Simulation summary

nisbite (NiSb₂) | r2SCAN meta-GGA | cell volume V (6 atoms) 126.8 Å³
PrTeI in Pmmn | HSE06+D3 | cell volume V (6 atoms) 236.0 Å³ | volume per atom 39.34 Å³
LiZn₂AlSe₄ in I4̄ | OFR2 | cell volume V 357.5 Å³ | number of formula units Z 2 | volume per atom 22.34 Å³
BiScCl₆ in R3̄ | r2SCAN meta-GGA | cell volume V (hexagonal axes) 640.2 Å³ | number of atoms in the cell 24
Cu₂In₂SnSb in P4̄m2 | SevenNet-0 (machine-learned potential) | cell volume V (6 atoms) 135.9 Å³ | volume per atom 22.65 Å³
Zr₃N₂ in R3̄m | DFT (PBEsol) | cell volume V (hexagonal axes, Z = 3) 212.9 Å³
KBiNb₂O₆ in I4̄2m | SevenNet-l3i5 (machine-learned potential) | cell volume V (Z = 2) 268.1 Å³
TlAg₂PtBr₈ in P1̄ | r2SCAN+rVV10 | cell volume V (12 atoms) 339.7 Å³
Sc₄IrAg₂Zn in R3̄m | DFT (PBEsol) | cell volume V (hexagonal axes, Z = 3) 436.3 Å³
RaSnF₆ in R3̄ | DFT (PBEsol) | cell volume V (hexagonal axes) 371.0 Å³ | number of atoms in the cell 24
Na₂HgSnSe₂S₂ in C2 | SevenNet-0 (machine-learned potential) | cell volume V (16 atoms) 478.4 Å³
CaRuO₃ in I4/mcm | DFT (PBEsol) | cell volume V 225.4 Å³ | number of formula units Z 4